Calculated properties

orthorhombic Li2C2 in Immm, No. 71 was studied in r2SCAN with the gap of HSE06, with independent particles, where its film's extinction coefficient k at 248 nm equals 0.09 and its film's refractive index n at 248 nm equals 2.32.